Formula; Space group; Theory; Result
Ca₄Mg₂CoRh₃; C2, no. 5; PBEsol+DMFT; Sommerfeld constant 29.80 mJ/(mol K²)
vaterite lutetium orthoborate (LuBO3); C2/c, no. 15; r2SCAN, harmonic; "upper bound over lower bound of the lowest forbidden phonon frequency range (DFT-r2SCAN, 1 if there is none) 1.03; r2SCAN ZPE 94.6 meV per atom; r²SCAN-calculated S_vib at 298 K 76.5 J/(mol K)"